DFT results

Q: What does HSE06+D3(BJ) give for AlHgBr4 (space group P-1)?
A: The calculated band gap is 3.34 eV.